[r2SCAN] LiO12Sb4Tl3 [P3]: ρ = 6.16 g cm⁻³, decomposition energy (negative if stable) = 20 meV per atom, cohesive energy per atom = 4.10 eV/atom
[HSE06] FeLiMnO3 [C2221]: site magnetic moment (max.) = 3.97 μB, net magnetization = 0.00 T, energetic preference for ferromagnetism over the lowest-lying alternative ordering = -252 meV per magnetic atom
[r2SCAN] KAsO2 [Pbcm]: m*_DOS,e = 3.63 m0, effective electron mass mn* in the direction of lowest mass = 1.70 m0, electron effective mass in the heaviest direction = 3.81 m0, vertical energy gap from the conduction band edge to the next band up = 0.49 eV, hole DOS mass = 10.74 m0, mh* along the lightest direction = 6.60 m0
[PET-MAD-S 1.6 (machine-learned potential)] Al2CNZr4 [P-3m1] (remark: without LO-TO splitting): highest phonon wavenumber at q = 0 (without LO–TO splitting) = 585 cm-1